Ir3Se8 in R-3, no. 148 by r2SCAN meta-GGA -> T_vis (daylight, 200 nm thick film) 0.00 %, Q_LSP (−ε′/ε″) at 555 nm 0.00, R at 555 nm 46 %, difference in reflectivity between polarization directions at a wavelength of 555 nm 8 points